First-principles data

| compound | space group | method | result |
|---|---|---|---|
| Ag1 Al1 F6 Mg1 | Pmc2_1 | DFT (r2SCAN) | conventional cell volume (18 atoms) 214.6 Å³ |
| KMn2O(BO3) | C2 | r2SCAN+U | conventional cell volume (Z = 2) 249.8 Å³ |
| As2 Ga2 Zn1 | P3m1 | r2SCAN+rVV10 | conventional cell volume (Z = 16) 1700 Å³; volume per atom 21.25 Å³ |
| NaCl-type HgSe | - | r2SCAN+rVV10 | conventional cell volume 185.4 Å³; number of atoms in the cell 8; volume per atom 23.18 Å³ |
| HfTiWSi6 | P2 | PET-OMAD-S (machine-learned potential) | conventional cell volume 128.2 Å³; number of formula units Z 1 |
| As3 Sb5 Se12 | Pm | PET-OMat-S+D3(BJ) (machine-learned potential) | conventional cell volume 512.0 Å³; number of atoms in the cell 20; volume per atom 25.60 Å³ |
| N1 Na1 O2 | P-42_1m | DFT (r2SCAN) | conventional cell volume 120.6 Å³; number of formula units Z 2; volume per atom 15.07 Å³ |
| Ni2 Zn1 Zr1 | P6_3/mmc | DFT (PBEsol) | conventional cell volume (Z = 2) 112.2 Å³; volume per atom 14.03 Å³ |
| Pb1 S1 Se1 Sn1 | Pmm2 | PET-OMAD-S (machine-learned potential) | conventional cell volume 106.1 Å³; number of atoms in the cell 4 |
| Si1 Zr2 | I4/mcm | DFT (r2SCAN) | conventional cell volume 232.8 Å³; number of formula units Z 4; volume per atom 19.40 Å³ |
| B2 Co3 Y1 | P6/mmm | DFT (r2SCAN) | conventional cell volume 64.50 Å³; number of atoms in the cell 6; volume per atom 10.75 Å³ |
| Ba6Bi2AsS | P21/c | r2SCAN+rVV10 | conventional cell volume (Z = 2) 854.0 Å³ |
| Ca3 Sb4 Y2 | I4/mmm | DFT (r2SCAN) | conventional cell volume (Z = 2) 615.4 Å³ |
| C14 NdRe2 | - | DFT (r2SCAN) | conventional cell volume 233.2 Å³; number of formula units Z 4 |
| Al1 Ni3 | Fm-3m | hybrid DFT (HSE06) | conventional cell volume (Z = 4) 175.9 Å³; volume per atom 10.99 Å³ |
| Ge2 Nb1 Ti1 | Cmmm | DFT (PBEsol) | conventional cell volume (8 atoms) 128.3 Å³ |